Ag$_2$CaSiTe$_4$ [I$\bar{4}$2m, No. 121], positive charge carriers (holes) / r2SCAN with spin–orbit coupling / Seebeck coefficient at 600 K (doping 1e+18 per cm³): 611 μV/K / Seebeck coefficient at 600 K (doping 1e+19 per cm³): 414 μV/K / Seebeck coefficient at 600 K (doping 1e+20 per cm³): 230 μV/K / Seebeck coefficient at 600 K (doping 1e+21 per cm³): 95 μV/K
K2UO4 [I4/mmm], holes / HSE06 with spin–orbit coupling / Seebeck coefficient at 600 K (doping 1e+18 per cm³): 748 μV/K / Seebeck coefficient at 600 K (doping 1e+19 per cm³): 550 μV/K / Seebeck coefficient at 600 K (doping 1e+20 per cm³): 352 μV/K / Seebeck coefficient at 600 K (doping 1e+21 per cm³): 156 μV/K
ilmenite-type GeMgO$_3$, positive charge carriers (holes) / HSE06 with spin–orbit coupling / Seebeck coefficient at 600 K (doping 1e+18 per cm³): 847 μV/K / Seebeck coefficient at 600 K (doping 1e+19 per cm³): 649 μV/K / Seebeck coefficient at 600 K (doping 1e+20 per cm³): 451 μV/K / Seebeck coefficient at 600 K (doping 1e+21 per cm³): 257 μV/K
MoSe$_6$Te$_2$W$_3$ [P$\bar{6}$m2, No. 187], n-type carriers / HSE06 with spin–orbit coupling / Seebeck coefficient at 600 K (doping 1e+18 per cm³): -673 μV/K / Seebeck coefficient at 600 K (doping 1e+19 per cm³): -474 μV/K / Seebeck coefficient at 600 K (doping 1e+20 per cm³): -278 μV/K / Seebeck coefficient at 600 K (doping 1e+21 per cm³): -98 μV/K
Ag$_3$NO$_3$Se [R3c, No. 161], positive charge carriers (holes) / HSE06 with spin–orbit coupling / Seebeck coefficient at 600 K (doping 1e+18 per cm³): 762 μV/K / Seebeck coefficient at 600 K (doping 1e+19 per cm³): 564 μV/K / Seebeck coefficient at 600 K (doping 1e+20 per cm³): 366 μV/K / Seebeck coefficient at 600 K (doping 1e+21 per cm³): 171 μV/K
MoN$_3$Y [Ama2, No. 40], n-type carriers / HSE06 with spin–orbit coupling / Seebeck coefficient at 600 K (doping 1e+18 per cm³): -611 μV/K / Seebeck coefficient at 600 K (doping 1e+19 per cm³): -413 μV/K / Seebeck coefficient at 600 K (doping 1e+20 per cm³): -218 μV/K / Seebeck coefficient at 600 K (doping 1e+21 per cm³): -51 μV/K
C$_4$H$_{10}$CuIN$_2$ [C2/m, No. 12], n-type carriers / r2SCAN with spin–orbit coupling / Seebeck coefficient at 600 K (doping 1e+18 per cm³): -542 μV/K / Seebeck coefficient at 600 K (doping 1e+19 per cm³): -346 μV/K / Seebeck coefficient at 600 K (doping 1e+20 per cm³): -164 μV/K / Seebeck coefficient at 600 K (doping 1e+21 per cm³): -58 μV/K
Cd2TeSe [I-42d], electrons / HSE06 with spin–orbit coupling / Seebeck coefficient at 600 K (doping 1e+18 per cm³): -298 μV/K / Seebeck coefficient at 600 K (doping 1e+19 per cm³): -128 μV/K